First-principles data

Q: What does DFT-HSE06 give for BeZn$_{2}$Te$_{3}$ [Cc, No. 9]?
A: The unit cell volume is 637.9 Å³ and the number of formula units Z is 4.

Task: estimate the r2SCAN+rVV10 result for TiP$_{2}$Se$_{6}$ [Fdd2, No. 43].
Answer: unit cell volume (72 atoms) 2009 Å³

Q: What does SCAN give for tetrahydroxydiboron [P2$_{1}$/c, No. 14]?
A: The unit cell volume (40 atoms) is 350.8 Å³.

Task: estimate the r2SCAN+U result for Mn3Fe2V(PO4)6 [P1].
Answer: unit cell volume (36 atoms) 429.8 Å³ and volume per atom 11.94 Å³